Computed values

| crystal | space group | case | theory | remark | result |
|---|---|---|---|---|---|
| GdRh₂In | #123 | - | r²SCAN | - | real part of the dielectric constant at a wavelength of 633 nm -0.02; optical dielectric constant (imaginary part, 633 nm) 24 |
| ZnMoF₆ | #12 | - | HSE06 | - | magnitude of the largest Mo magnetic moment within atomic spheres 1.09 μ_B |
| Sc₃GaTe₆ | #36 | native Sc interstitial | r2SCAN+rVV10 with HSE06 band edges | further charges may be stable | ZPL (h⁺ capture at q = +1) 0.66 eV; structural relaxation energy after a defect of charge +1 captures a hole 0.44 eV |
| Pb₄MgTeSe₄ | #87 | - | GFN1-xTB (tight binding) | - | elastic tensor component C44 14.59 GPa; νH 0.286; vL (polycrystal) 3.880 km s⁻¹; speed of sound (shear waves, polycrystal) 2.125 km s⁻¹; Debye temperature from elastic wave velocities 240.2 K |